Computed values

PBEsol gives a neutral vacant Ga site in Ca3GaN (Pm-3m) (35-atom cell) a D(E) averaged from about 0.4 eV below to about 0.4 eV above EF of 0.672 states/eV per atom.
MS0 predicts that a substitutional Ta impurity at the Mo site in Ti2WMoC3 (P1) (1 in 4) has a D(E) averaged from about 0.4 eV below to about 0.4 eV above EF of 0.348 states/eV per atom.
r2SCAN gives a substitutional B impurity at the C site in TaMoCN (P-3m1) (1 in 8) a D(E) averaged from about 0.4 eV below to about 0.4 eV above EF of 0.300 states/eV per atom.
PBEsol predicts that HfTa3Nb3C7 (R3m) (at 2.5 GPa) has a D(E) averaged from about 0.4 eV below to about 0.4 eV above EF of 0.310 states/eV per atom.
HSE06 gives W10AgAu (C2/m) a D(E) averaged from about 0.4 eV below to about 0.4 eV above EF of 0.479 states/eV per atom.
LDA gives Au9InSn2 (P-6m2) (+1.5% biaxial strain in the (0001) plane) a D(E) averaged from about 0.4 eV below to about 0.4 eV above EF of 0.347 states/eV per atom.
r2SCAN gives WCo4Pt (F-43m) a D(E) averaged from about 0.4 eV below to about 0.4 eV above EF of 1.050 states/eV per atom, a spin polarization P close to the Fermi level of -55.06 % and a largest single-site spin moment (m_max) of 1.829 μB.
mBEEF gives Ta substituting for Ti in TiPdGe (P31m) (1 in 9) a D(E) averaged from about 0.4 eV below to about 0.4 eV above EF of 0.555 states/eV per atom.
HSE06 predicts that a substitutional Mn impurity at the Zr site (next to 4 Mo and 9 Zr) in Zr5Mo (P4/mmm) (1 in 20) (remark: doubtful: the cells may differ in a second way, such as a distortion that only some of them made, so their differences needn't come from the stated change) has a D(E) averaged from about 0.4 eV below to about 0.4 eV above EF of 0.903 states/eV per atom.
PBEsol gives a substitutional Se impurity at the P site (next to 6 Rh and 3 Ti) in TiRhP (P31m) (1 in 9) a D(E) averaged from about 0.4 eV below to about 0.4 eV above EF of 0.647 states/eV per atom.
r2SCAN gives a neutral vacant Co site (site 2 of 2) in MoRu4Co3 (Cmm2) (32-atom cell) a D(E) averaged from about 0.4 eV below to about 0.4 eV above EF of 1.052 states/eV per atom, a spin polarization P close to the Fermi level of -11.94 %, a total spin magnetic moment of the cell of 15.68 μB and a largest single-site spin moment (m_max) of 1.630 μB.
HSEsol gives CaNi2P2 (Fmmm) (on the lattice of SmNi2P2) a D(E) averaged from about 0.4 eV below to about 0.4 eV above EF of 0.319 states/eV per atom.
HSE06+D3(BJ) gives a neutral W antisite on the Nb site in Nb2WMoSe8 (P-6m2) (36-atom cell) a D(E) averaged from about 0.4 eV below to about 0.4 eV above EF of 0.307 states/eV per atom.
rVV10 predicts that TaNbS4 (P-3m1) (-2% biaxial strain in the (0001) plane) has a D(E) averaged from about 0.4 eV below to about 0.4 eV above EF of 0.665 states/eV per atom, a total energy per atom referenced to zero strain of 12.06 meV per atom and an average of the two in-plane principal stresses (tension taken as positive) of -5.140 GPa.
AM05 gives Sn substituting for Sc in rock-salt ScS (Fm-3m) (1 in 16) a D(E) averaged from about 0.4 eV below to about 0.4 eV above EF of 0.516 states/eV per atom.
r2SCAN predicts that a neutral Nb antisite on the Co site (site 1 of 2) in TiNbCo6 (P-6m2) (24-atom cell) (remark: doubtful: the average over energy may be far from the value at the Fermi level itself, and can even change the other way) has a D(E) averaged from about 0.4 eV below to about 0.4 eV above EF of 0.929 states/eV per atom.